[PBEsol] HfAuCuAl (space group F-43m): θD from elastic constants = 214.6 K
[vdW-DF-cx] LiBa2AgSb2 (space group P-6m2): lowest optical-branch frequency at the BZ center (negative for an imaginary mode) = 50.09 1/cm
[r²SCAN] LaAg5In2 (space group Cm): cell volume per atom = 21 Å3/atom
[HSE06] MnGeBr4 (space group C2/m): theoretical minimum direct band gap = 3.54 eV